CaIrO3 in P6322 was studied in r²SCAN, where its iridium site moment equals 0.22 μB and its oxygen site moment equals 0.06 μB.

Within r²SCAN, La4Cd2TlIn in R-3m is found to have a cadmium site moment of 0.07 μB, a thallium site moment of -0.05 μB and an indium site moment of -0.06 μB.

Within r²SCAN, V3Rh2Ir3 in Immm is found to have a rhodium site moment of -0.04 μB.

Eu2GdOsO6 in R-3 was studied in r²SCAN, where its europium site moment equals 6.48 μB, its gadolinium site moment equals 6.82 μB, its osmium site moment equals -1.16 μB and its oxygen site moment equals -0.11 μB.

Within r²SCAN, NiPt2Ag in R-3m is found to have a nickel site moment of 1.11 μB and a platinum site moment of 0.19 μB.

SrAuVTe3 in P21/m was studied in r2SCAN+rVV10, where its vanadium site moment equals 2.27 μB.

Pa6CCl15 in I4mm was studied in r2SCAN+rVV10, where its carbon site moment equals -0.04 μB.

Within r²SCAN, LiPuS2 in R-3m is found to have a plutonium site moment of 4.72 μB and a sulfur site moment of -0.06 μB.

Fe2CoPdPt4 in P4mm was studied in r²SCAN, where its cobalt site moment equals 2.23 μB and its palladium site moment equals 0.21 μB.

Within r²SCAN, Y11Co4In9 in Cmmm is found to have a cobalt site moment of 1.57 μB.

Within r2SCAN+U, Na2MnTiF8 in Cmmm is found to have a manganese site moment of 4.03 μB.

Fe3Co in P4/nmm was studied in r²SCAN, where its cobalt site moment equals 1.92 μB.

Within r²SCAN, Rh2Pt8Ag in C2/m is found to have a rhodium site moment of 0.96 μB.

Within r2SCAN+U, CeY3(BO3)4 in R32 is found to have a cerium site moment of 0.96 μB.

Within r²SCAN, YCo2Ga2B in P4/mmm is found to have an yttrium site moment of 0.06 μB, a cobalt site moment of 0.85 μB and a boron site moment of -0.04 μB.

Within r2SCAN+rVV10, Ba6AuN in P-31m is found to have a barium site moment of 0.04 μB, a gold site moment of 0.06 μB and a nitrogen site moment of 0.03 μB.

KNpF6 in P-31c was studied in r²SCAN, where its neptunium site moment equals 1.77 μB.

Mn2AuI8 in C2/m was studied in r2SCAN+U+rVV10, where its manganese site moment equals 4.44 μB.

Rb5Pu2O8(O2)2 in P-1 was studied in r²SCAN, where its plutonium site moment equals 0.97 μB.

Within r²SCAN, La3Co2Ge2 in Immm is found to have a cobalt site moment of 1.51 μB and a germanium site moment of 0.04 μB.

BaCa3Pd in Pm-3m was studied in r²SCAN, where its barium site moment equals 0.16 μB and its palladium site moment equals 0.08 μB.

RbTl2NpCl8 in P2/m was studied in r2SCAN+rVV10, where its thallium site moment equals -0.11 μB and its neptunium site moment equals 2.77 μB.

Within r²SCAN, FeRh5Zn4 in P4/mmm is found to have an iron site moment of 3.45 μB.

Co2Ni9Pd in P4/mmm was studied in r²SCAN, where its cobalt site moment equals 2.08 μB and its palladium site moment equals 0.24 μB.

Within r²SCAN, MgNi4Rh in F-43m is found to have a magnesium site moment of -0.03 μB, a nickel site moment of 0.70 μB and a rhodium site moment of 0.71 μB.

Within r²SCAN, TiFe4Zn in F-43m is found to have a titanium site moment of -1.23 μB, an iron site moment of 2.44 μB and a zinc site moment of -0.11 μB.

Within r2SCAN+U, K2Ce2CoO6 in C2/m is found to have a cobalt site moment of 2.56 μB.